Compound & Space group & Method & Result \\
\hline
Ti3Al5 & Pmmm & MACE-MPA-0 (machine-learned potential) & unit cell volume (8 atoms) 127.6 Å³; volume per atom 15.95 Å³ \\
Ag2BeO2 & No. 72 & DFT (r2SCAN) & conventional cell volume (Z = 4) 300.0 Å³ \\